1. RbAgBr3 (I4/m): PBEsol cell volume (Z = 4) 598.8 Å³, volume per atom 29.94 Å³
2. BiPdRb₂As (Amm2, no. 38): LDA cell volume 631.7 Å³, number of formula units Z 4
3. HgHfI6 (R-3): PBEsol cell volume (hexagonal axes) 872.9 Å³, number of formula units Z 3
4. ZnPt₂Li (P4/mmm, no. 123): r2SCAN cell volume (4 atoms) 53.20 Å³, volume per atom 13.30 Å³